Calculated properties

r2SCAN run on low-temperature argyrodite SnAg8Se6 (remark: it relaxed far from the starting structure) finished: lattice constant a = 8.061 Å, b-axis lattice constant = 7.837 Å, lattice parameter c = 11.009 Å [measured: a = 11.07 Å (β', 298 K, on the paper's own axes)]
r2SCAN run on Fe3Sr2As2O2 (space group I4/mmm) finished: maximum magnetic moment on an individual atom = 3.32 Bohr magnetons, net magnetization = 0.00 T, energy of the lowest non-ferromagnetic order relative to the ferromagnetic state = -210.5 meV per magnetic atom
r2SCAN run on SnPt4Pd3 (space group Pmma) finished: reflectivity at 450 nm = 57 %, reflectivity at 550 nm = 64 %, reflectivity at 633 nm = 67 %, reflectivity at 650 nm = 67 %
r²SCAN+rVV10 run on Sb2SeS2 (space group Pnma) finished: number of electrons in occupied 5s states per Sb atom = 1.9, occupied Sb 5s band center relative to the valence band maximum = -8.78 eV, number of electrons in occupied 5p states per Sb atom = 2.4, number of electrons in occupied 4p states per Se atom = 4.4, occupied Se 4p band center relative to the valence band maximum = -2.59 eV, number of electrons in occupied 3p states per S atom = 4.6
PET-OMat-S (machine-learned potential) run on GaAgGeSe4 (space group I-4) (remark: without LO-TO splitting) finished: highest phonon wavenumber at q = 0 (without LO–TO splitting) = 258 1/cm
r2SCAN run on Ir5NiV6 (space group P2/m) finished: largest sphere-integrated spin magnetic moment = 0.78 Bohr magnetons
PBEsol run on Pd4Ni2Ge2Si (space group Amm2), (010) surface, 10.9 Å film finished: E_vac − EF = 4.69 eV
r²SCAN-L run on ZnFeLa2O6 (space group R-3), at p = 15 GPa finished: largest local magnetic moment (spin contribution) = 1.662 Bohr magnetons
r²SCAN+rVV10 run on ScHBrCl (space group P63mc) finished: magnitude of CQ(H) = 0.039 MHz, max. NQR freq. (H) = 0.029 MHz, electric field gradient (EFG) Vzz at bromine nuclei = 7.09 ×10²¹ V/m², (Vxx − Vyy)/Vzz at the Br site = 0.00, magnitude of CQ(Br) = 52.9 MHz, max. NQR freq. (Br) = 26.5 MHz
r2SCAN run on NbTaHfC3 (space group Imm2), -0.5% strain applied along the [100] axis finished: lattice constant a = 3.181 Å, b-axis lattice constant = 4.527 Å, lattice parameter c = 9.606 Å, ρ = 11.72 g cm⁻³, mean nearest-neighbour (NN) spacing = 2.245 Å, smallest first-neighbour distance of tantalum = 2.230 Å
r²SCAN shifted to the HSE06 gap run on Ba3CuPtO6 (space group C2/c) finished: n∞ = 2.10, high-frequency dielectric constant = 4.40, n at 589 nm = 2.16, Δn (long-wavelength limit) = 0.130, birefringence at 589 nm = 0.160, Abbe value = 23
r2SCAN run on IrLa2 (space group Pnma) finished: unscreened Drude ħω_p = 2.90 eV, minimum principal-axis bare plasma energy ħω_p,min = 2.53 eV, lowest plasmon energy = 10.66 eV, solar absorptance αs (opaque) = 48 %, fraction of daylight transmitted by a 10-nm-thick film = 30 %, spectral width of the hyperbolic regime = 0.00 eV
r²SCAN+rVV10 run on Se (10-10) grown on SiC (110) [F-43m] finished: work of separation = 1.31 J m-2, minimum interfacial distance = 2.02 Å, interfacial dipole = -0.58 eV
r²SCAN + spin-orbit coupling run on LaPb2KSe4 (space group P2/m) finished: valence-band spin splitting Δv = 0.00 meV, k-linear spin-splitting coefficient of the valence band = 0.00 eV Å, conduction band spin-splitting energy = 0.00 meV, linear spin-splitting coefficient of the conduction band = 0.00 eV Å
r²SCAN+U run on RbNpO11N3 (space group R-3c) finished: computed bandgap energy = 1.99 eV
PBEsol-1/2 on Au 6s run on CsCl-type CsAu (space group Pm-3m), shells: Au 6s finished: direct-gap offset Eg,dir − Eg from PBEsol-1/2 on the gold 6s shell = 0.55 eV
r²SCAN+rVV10 run on hexagonal C (0001) grown on monoclinic Ga2O3 (100) finished: minimum interfacial distance = 3.14 Å, interfacial dipole = -0.239 eV
Meep, on r²SCAN run on Ag10Mg3Y4 (space group Cmce) finished: wire grid polarizer contrast ratio at 193 nm = 10.2 dB, wire-grid polarizer transmittance at 193 nm = 24 %
r2SCAN run on Cs2MgFeC6N6 (space group Fm-3m) finished: computed Eg (direct) = 4.78 eV
SevenNet-0 (machine-learned potential) run on KScF4 (space group P4/mmm) (remark: without LO-TO splitting) finished: highest phonon wavenumber at q = 0 (without LO–TO splitting) = 440 1/cm
r2SCAN run on Cs2TeOF4 (space group Cmcm) finished: K/G = 2.17, longitudinal wave speed cL = 2.73 km/s, vt = 1.46 km/s, mean acoustic wave velocity = 1.63 km/s, characteristic Debye temperature Θ = 174 K, minimum lattice thermal conductivity κ_min = 0.40 W m⁻¹ K⁻¹
r2SCAN run on Zn3Mn (space group P63/mmc) finished: maximum ρλ over the transport axes = 10.3 ×10⁻¹⁶ Ω m², spin polarization of the current = 51 %
HSE06 run on CaK2I4 (space group C2/m) finished: computed bandgap energy = 4.53 eV
r2SCAN run on Th3P4-type La3Te4 finished: free-carrier plasma frequency = 2.0 eV, vF,rms = 0.22 ×10⁶ m/s, DOS at EF summed over both spin channels = 1.03 per eV per atom, EPC constant λ = 0.90, transport electron-phonon coupling constant = 0.88, λtr-weighted median phonon energy = 8.0 meV
HSE06 run on InIrNbLi (space group F-43m) finished: computed Eg (direct) = 1.60 eV, bandgap calculated with spin–orbit coupling (SOC) = 1.06 eV, computed direct gap Eg,dir with spin-orbit coupling included = 1.51 eV
r2SCAN run on Al8Cr4Si3 (space group P-1) finished: Bader volume averaged over Cr sites = 16.5 Å³, Bader volume averaged over Al sites = 11.1 Å³, Bader volume averaged over Si sites = 18.1 Å³
PBEsol run on ZnBa2Si (space group Amm2) finished: lowest zone-center optical phonon frequency (negative if imaginary) = 60.44 1/cm
r2SCAN run on SrOs4B4 (space group P42/n) finished: ρ = 12.77 g cm⁻³, cohesive energy Ec = 6.84 eV per atom, total density of states (TDOS) at EF = 0.781 per eV per atom
r²SCAN+U run on BaVB2O6 (space group R-3) finished: CBM effective mass = 2.30 mₑ
r²SCAN+U run on Mo2LaCaO6 (space group Pm) finished: volume = 12.8 Å³/atom
r2SCAN run on Ir3MgLa2As4 (space group P-4m2) finished: unscreened Drude ħω_p = 3.97 eV, minimum principal-axis bare plasma energy ħω_p,min = 3.05 eV, lowest plasmon energy = 16.64 eV, solar absorptance αs (opaque) = 50 %, fraction of daylight transmitted by a 10-nm-thick film = 39 %, spectral width of the hyperbolic regime = 0.00 eV
HSE06 run on In2CaF8 (space group C2/m) finished: computed Eg (direct) = 6.91 eV, bandgap calculated with spin–orbit coupling (SOC) = 6.90 eV